Computed values

Calculations on trigonal Ag2CuAl (P3m1) with PBEsol (remark: without LO-TO splitting) yield a highest optical phonon frequency at Γ of 303 1/cm. Calculations on tetragonal HfTaNb2C4 (P4/mmm) with r2SCAN (remark: without LO-TO splitting) yield a highest optical phonon frequency at Γ of 642 1/cm.